- Ba2Pd5Si4 (Fmmm): DFT (r2SCAN) imaginary part of the interband dielectric function at 0.5 eV 59, imaginary part of the interband dielectric function at 0.75 eV 46, imaginary part of the interband dielectric function at 1 eV 28, imaginary part of the interband dielectric function at 1.25 eV 14, imaginary part of the interband dielectric function at 1.5 eV 11, imaginary part of the interband dielectric function at 2 eV 7.6
- C10H18CuN4O14P4 (P-1): r²SCAN+rVV10 C 2p electron count per atom (filled states) 2.7, barycentre of the filled part of the C 2p band referenced to the valence band edge Ev -5.29 eV, P 3p electron count per atom (filled states) 1.3, barycentre of the filled part of the P 3p band referenced to the valence band edge Ev -5.70 eV, O 2p electron count per atom (filled states) 5.0, barycentre of the filled part of the O 2p band referenced to the valence band edge Ev -3.51 eV
- ZrWTe4 (P-1): r²SCAN+rVV10 total magnetic moment per atom 0.0 μB/atom
- NbRh6Ir2 (C2/m): DFT (r2SCAN) DOS at the Fermi level (SOC included) 1.03 per eV per atom, cohesive energy with SOC 5.86 eV/atom
- Ag6Cd (R-3), (11-20) facet: DFT (r2SCAN) surface energy γ 0.9 J/m²
- Ni(111) on HfO2(001) (tetragonal zirconia structure): r²SCAN+rVV10 with HSE06 band edges electron injection barrier 2.00 eV [experiment: Ni on HfO2: Schottky barrier for electrons = 3.4 eV (ALD film on (100) Si, internal photoemission)]
- columbite manganese niobate, calculated at 600 K: r²SCAN+U grain-interior phonon thermal conductivity parallel to a at 100 nm grain size 2.1 W m-1 K-1, lattice thermal conductivity along the b axis within a single 100 nm grain 2.2 W m-1 K-1, intragrain lattice thermal conductivity along c for a grain size of 100 nm 3.5 W m-1 K-1
- Hf2TiRu (P4/mmm), +0.75% (001) biaxial strain: OFR2 theoretical Eg 0.0 eV
- SnGeAs2 (Ima2): DFT (r2SCAN) C44 15.7 GPa, C55 11.7 GPa, C66 58.2 GPa
- Cs2CaPu3O12 (P-1): r²SCAN+U total magnetic moment per atom 0.1 μB/atom
- film of MnBi(10-10) [P63/mmc] on ZrGe(010) [Pnma]: r²SCAN+rVV10 ideal work of separation 1.60 J/m², closest atomic contact across the interface 2.57 Å, junction contact potential 0.68 eV
- Ca3Ga2N4 (C2/c), Ga self-interstitial: r²SCAN with HSE06 band edges unpaired-spin count for q = +3 0.00, unpaired-spin count for q = +1 0.00, unpaired-spin count for q = -1 0.00, unpaired-spin count for q = -2 1, unpaired-spin count for q = -3 0.00